Simulation summary

r2SCAN predicts that Cr4Fe2AlGa in Pmmn (2 + 2 superlattice) has an avg. distance from Ga to its 14 NNs of 2.618 Å.